Simulation summary

formula & theory & remark & result \\
\hline
Fm-3m GeTe(100) on Pnma MoO3(100) & r²SCAN+rVV10 with HSE06 band edges & - & valence band offset ΔEv (positive if lower in MoO₃) 3.20 eV; conduction band offset ΔEc (positive if lower in MoO₃) 0.27 eV \\
calcium pyroniobate (110) with a zinc thioaluminate (110) overlayer & r²SCAN+rVV10 with HSE06 band edges & - & valence band offset ΔEv (positive if lower in Ca₂Nb₂O₇) 0.03 eV; conduction band offset ΔEc (positive if lower in Ca₂Nb₂O₇) 0.52 eV \\
AlGaN₂(100) [wurtzite (11-20)] with a Ba₃GeO(010) overlayer & r²SCAN+rVV10 with HSE06 band edges & - & valence band offset ΔEv (positive if lower in AlGaN₂) 3.31 eV; conduction band offset ΔEc (positive if lower in AlGaN₂) -0.50 eV \\
cubic germanium telluride (111) with a terbium vanadate (100) overlayer & r²SCAN+rVV10 with HSE06 band edges & 4f levels left out & valence band offset ΔEv (positive if lower in GeTe) -4.28 eV; conduction band offset ΔEc (positive if lower in GeTe) -0.106 eV \\
AlGaAs₂(100) [zincblende (110)] with a silver indium sulfide (110) overlayer & HSE06 & not checked against measurements & valence band offset ΔEv (positive if lower in AlGaAs₂) -0.84 eV; conduction band offset ΔEc (positive if lower in AlGaAs₂) -1.15 eV \\
cobalt(II,III) oxide (100) with a calcium sulfide (100) overlayer & r²SCAN+rVV10 with HSE06 band edges & - & valence band offset ΔEv (positive if lower in Co₃O₄) 0.32 eV; conduction band offset ΔEc (positive if lower in Co₃O₄) 0.52 eV \\
F-43m CuBr(110) on Fd-3m Si(110), fit 3 & r²SCAN+rVV10 & this method missed its lab check & valence band offset ΔEv (positive if lower in Si) 0.06 eV; conduction band offset ΔEc (positive if lower in Si) 0.18 eV \\
InGaO₃(0001) with a rhombohedral indium monoselenide (0001) overlayer & r²SCAN+rVV10 with HSE06 band edges & - & valence band offset ΔEv (positive if lower in InGaO₃) 2.09 eV; conduction band offset ΔEc (positive if lower in InGaO₃) -0.0804 eV \\
Pnma Ca2SiO4(010) on Fm-3m HfO2(110) & r²SCAN+rVV10 with HSE06 band edges & - & valence band offset ΔEv (positive if lower in HfO₂) -0.45 eV; conduction band offset ΔEc (positive if lower in HfO₂) 0.05 eV \\
F-43m CdTe(100) on P4/nmm LaSF(001) & r²SCAN+rVV10 with HSE06 band edges & - & valence band offset ΔEv (positive if lower in LaSF) 2.04 eV; conduction band offset ΔEc (positive if lower in LaSF) 0.974 eV \\
cubic copper(I) iodide (110) with a CuPN₂(101) overlayer & r²SCAN+rVV10 with HSE06 band edges & - & valence band offset ΔEv (positive if lower in CuI) -0.675 eV; conduction band offset ΔEc (positive if lower in CuI) 0.0580 eV \\
copper indium sulfide (101) with a silica(110) (I-42d) overlayer & r²SCAN+rVV10 with HSE06 band edges & - & valence band offset ΔEv (positive if lower in CuInS₂) -3.72 eV; conduction band offset ΔEc (positive if lower in CuInS₂) 2.91 eV \\